First-principles data

Q: What does r2SCAN give for Sc6Ag2CO [Fm-3m, no. 225]?
A: The ε_2 at 3 eV excluding the intraband (Drude) term is 11 and the ε_2 at 5 eV excluding the intraband (Drude) term is 6.4.

Q: What does r2SCAN give for VAu3 [P4/mmm, no. 123]?
A: The ρλ along the worst axis is 19.9 ×10⁻¹⁶ Ω m².

Task: estimate the r2SCAN shifted to the HSE06 gap + SOC result for W2MoTe2Se4 [P3m1, no. 156].
Answer: ordinary-ray index of refraction at a wavelength of 589 nm 4.54 and index of refraction for c-polarized light (589 nm) 3.42

Task: estimate the r2SCAN result for Cu2Ag2Zn3 [C2/m].
Answer: real permittivity ε′ at 633 nm -15 and imaginary dielectric function ε_2(633 nm) 5.7

Task: estimate the r2SCAN result for Nb3Rh2Ir3 [Pmmm, no. 47].
Answer: real permittivity ε′ at 633 nm 6.7 and imaginary dielectric function ε_2(633 nm) 37

Q: What does r2SCAN with HSE06 band edges give for Ce on Pb's site in Pb2ZrTiO6 [R3m] (site 3a at 0 0 0.5) (remark: further charges may be stable)?
A: The ZPL of the conduction-band-to-defect transition (initial charge state +2) is 2.26 eV, the d_FC (electron capture, initial charge state +2) is 0.87 eV, the average vibrational quantum for electron capture by a centre of charge +2 is 50 meV, the lower-bound Huang-Rhys factor for capture of an electron by the defect with charge +2 is 17.4, the classical nonradiative multiphonon (NMP) barrier for electron capture in charge state +2 is 0.56 eV and the emission peak energy for radiative electron capture in charge state +2 is 1.39 eV.

Q: What does r2SCAN give for EuMgZnAs2 [P3m1]?
A: The ΔE_f is -0.99 eV per atom.

Q: What does r2SCAN+U give for Li2ZnMn3O8 [P213, no. 198]?
A: The E above hull is 0.0 meV atom⁻¹ and the crystal density is 4.55 g cm⁻³.
In the lab, Li2ZnMn3O8 (ordered spinel) shows a density of 4.5 g/cm³ (X-ray density).

Task: estimate the r2SCAN+rVV10 result for Pt2IrSe6 [C2/m].
Answer: density of states at the Fermi level 0.31 per eV per atom

Q: What does r2SCAN+U give for γ-NiB4O7?
A: The m_e* (∥ ab) is 2.2 m_e.

Task: estimate the r2SCAN result for Cd2SnGeP4 [I-4].
Answer: ΔE_f -0.17 eV per atom

Q: What does r2SCAN give for the (101) Ta3B4 surface [Immm, no. 71]?
A: The surface energy σ is 2.89 J m⁻².

Q: What does r2SCAN with HSE06 band edges give for F on O's site in Sr(OH)2 [Pnma] (site 4c at 0.39 0.25 0.35, in the growth that favours it most)?
A: The E_form (E_F at midgap) is 0.69 eV.

Task: estimate the r2SCAN+SOC result for YRh2Sn [I4/mmm, no. 139].
Answer: mean atomic volume 18.0 Å3/atom

Task: estimate the r2SCAN+rVV10 result for Ba2Eu2BiSbO [I4mm].
Answer: Bader volume averaged over Ba sites 30.7 Å3, Bader volume averaged over Eu sites 20.8 Å3, Bader volume averaged over Bi sites 53.6 Å3, Bader volume averaged over Sb sites 52.0 Å3 and Bader volume averaged over O sites 15.7 Å3

Task: estimate the r2SCAN+rVV10 result for C15H16FeO2 [P21, no. 4].
Answer: shortest H–C bond length 1.08 Å, shortest C–O bond length 1.21 Å, closest C–C contact distance 1.43 Å and shortest Fe–C bond length 2.02 Å